Crystal & Symmetry & Theory & Remark & Result \\
\hline
FeHgF6 & P-1 & r²SCAN+U & - & distance to the convex hull 28 meV atom⁻¹; theoretical density 5.48 g/cm3; ΔEf with SOC -1.929 eV atom⁻¹ \\
CaCoSe2O8 & R-3 & r²SCAN+U & - & distance to the convex hull 94 meV atom⁻¹; theoretical density 4.37 g/cm3 \\
TiSc3Ag3Te8 & R-3m & r²SCAN+rVV10 & - & distance to the convex hull 77 meV atom⁻¹; atomization energy per atom 3.97 eV atom⁻¹; density of states at the Fermi level 0.06 per eV per atom; theoretical density 6.15 g/cm3; ΔEf with SOC -0.826 eV atom⁻¹ \\
NpIBr6 & C2/m & r²SCAN+rVV10 & - & distance to the convex hull 62 meV atom⁻¹; atomization energy per atom 2.86 eV atom⁻¹; theoretical density 4.46 g/cm3; ΔEf with SOC -0.973 eV atom⁻¹ \\
BiAg5F8 & I-4 & DFT (r2SCAN) & - & distance to the convex hull 1 meV atom⁻¹; atomization energy per atom 3.27 eV atom⁻¹; theoretical density 7.62 g/cm3; ΔEf with SOC -1.530 eV atom⁻¹ \\
Ba3InAs3 & Cmce & r²SCAN+rVV10 & - & distance to the convex hull 22 meV atom⁻¹; atomization energy per atom 3.86 eV atom⁻¹; theoretical density 5.21 g/cm3 \\
SmRbCs2F6 & P21/c & DFT (r2SCAN) & 4f levels left out & distance to the convex hull 8 meV atom⁻¹; theoretical density 4.43 g/cm3 \\
CsHSeO4 & P21/c & DFT (r2SCAN) & - & distance to the convex hull 0.0 meV atom⁻¹; atomization energy per atom 3.62 eV atom⁻¹; theoretical density 3.72 g/cm3 \\
C4H10N4O2 & C2/c & r²SCAN+rVV10 & - & distance to the convex hull 402 meV atom⁻¹; atomization energy per atom 4.06 eV atom⁻¹; theoretical density 1.47 g/cm3 \\
C34H26 & P-1 & r²SCAN+rVV10 & - & distance to the convex hull 171 meV atom⁻¹; atomization energy per atom 5.35 eV atom⁻¹; theoretical density 1.23 g/cm3 \\
Ti2FeCsO6 & C2/c & r²SCAN+U & - & distance to the convex hull 89 meV atom⁻¹; theoretical density 3.79 g/cm3 \\
Sr2FeSbO6 & P-1 & r²SCAN+U & - & distance to the convex hull 0.0 meV atom⁻¹; theoretical density 5.97 g/cm3; ΔEf with SOC -2.459 eV atom⁻¹ \\
FeCo3O8 & Cc & r²SCAN+U & - & distance to the convex hull 206 meV atom⁻¹; theoretical density 5.09 g/cm3 \\
C8H14O12Zn & P-1 & r²SCAN+rVV10 & - & distance to the convex hull 120 meV atom⁻¹; atomization energy per atom 4.59 eV atom⁻¹; theoretical density 2.05 g/cm3 \\